hexagonal Laves phase Os2Pu, Mössbauer signal from 189Os nuclei; DFT (r2SCAN); average Mössbauer isomer shift with respect to the iridium-189 source: -1.46 mm/s